Simulation summary

Si (silicon), iron interstitial ($\mathrm{Fe_{i}}$) by r²SCAN with HSE06 band edges -> trap level E$_{t}$ − E$_{v}$ (1+/0) 0.47 eV, trap depth E$_{c}$ − E$_{t}$ (1+/0) 0.68 eV; vs observed: Si (Fd-3m): defect level above the valence band = 0.4 eV (single crystal, for Fe, interstitial, donor), defect level below the conduction band = 0.8 eV (for Fe, donor (+/0), interstitial)
cinnabar-type mercury selenide (space group P3$_{2}$21, trigonal), vacancy on the selenium sublattice ($\mathrm{V_{Se}}$) by HSE06 (remark: further charges may be stable) -> trap level E$_{t}$ − E$_{v}$ (2+/0) 0.70 eV, trap depth E$_{c}$ − E$_{t}$ (2+/0) 0.73 eV
antifluorite potassium hexachloroplatinate(IV), platinum self-interstitial ($\mathrm{Pt_{i}}$) by HSE06 -> trap level E$_{t}$ − E$_{v}$ (4+/2+) 0.27 eV, trap depth E$_{c}$ − E$_{t}$ (4+/2+) 2.80 eV, trap level E$_{t}$ − E$_{v}$ (2+/1+) 1.77 eV, trap depth E$_{c}$ − E$_{t}$ (2+/1+) 1.29 eV, trap level E$_{t}$ − E$_{v}$ (1+/0) 2.50 eV, trap depth E$_{c}$ − E$_{t}$ (1+/0) 0.57 eV
ordered Mg$_{0.125}$Zn$_{0.875}$O (space group P3m1, trigonal), magnesium self-interstitial ($\mathrm{Mg_{i}}$) by HSE06 (remark: further charges may be stable) -> trap level E$_{t}$ − E$_{v}$ (2+/1+) 2.64 eV, trap depth E$_{c}$ − E$_{t}$ (2+/1+) 0.18 eV, trap level E$_{t}$ − E$_{v}$ (1+/0) 2.77 eV, trap depth E$_{c}$ − E$_{t}$ (1+/0) 0.04 eV
a-Zr$_{0.1818}$Al$_{0.1818}$O$_{0.6364}$, nitrogen interstitial ($\mathrm{N_{i}}$), site average by HSE06 (remark: this method failed its lab check; a learned potential made the glass) -> trap level E$_{t}$ − E$_{v}$ (2-/3-) 2.76 eV, trap depth E$_{c}$ − E$_{t}$ (2-/3-) 2.51 eV, trap level E$_{t}$ − E$_{v}$ (1+/1-) 2.44 eV, trap depth E$_{c}$ − E$_{t}$ (1+/1-) 2.83 eV, trap level E$_{t}$ − E$_{v}$ (1-/3-) 3.12 eV, trap depth E$_{c}$ − E$_{t}$ (1-/3-) 2.15 eV
BN (boron nitride) (space group F$\bar{4}$3m, cubic), carbon on the boron site adjacent to silicon on the boron site ($\mathrm{C_{B}}$–$\mathrm{Si_{B}}$) by PBE0 (remark: at or just beyond a band edge in HSE06) -> trap level E$_{t}$ − E$_{v}$ (0/1-) 6.20 eV, trap depth E$_{c}$ − E$_{t}$ (0/1-) 0.36 eV
ordered Hf$_{0.5}$Zr$_{0.5}$O$_{2}$ (space group P$\bar{1}$, triclinic), vacancy on the hafnium sublattice ($\mathrm{V_{Hf}}$) by HSE06 (remark: further charges may be stable) -> trap level E$_{t}$ − E$_{v}$ (1+/0) 0.97 eV, trap depth E$_{c}$ − E$_{t}$ (1+/0) 4.46 eV, trap level E$_{t}$ − E$_{v}$ (0/4-) 2.01 eV, trap depth E$_{c}$ − E$_{t}$ (0/4-) 3.41 eV
Ca$_{2}$TiO$_{4}$ (space group Pnma, orthorhombic), vacancy on the oxygen sublattice ($\mathrm{V_{O}}$), on the 4c site with fractional coordinates (0.05, 0.25, 0.72) by HSE06 (remark: further charges may be stable) -> trap level E$_{t}$ − E$_{v}$ (2+/1+) 2.96 eV, trap depth E$_{c}$ − E$_{t}$ (2+/1+) 2.87 eV, trap level E$_{t}$ − E$_{v}$ (1+/0) 3.69 eV, trap depth E$_{c}$ − E$_{t}$ (1+/0) 2.14 eV